* Cu3Fe2(SeO3)6 (space group P21/c): r2SCAN+U effective hole mass parallel to b 17 m_e, hole effective mass along c 50 m_e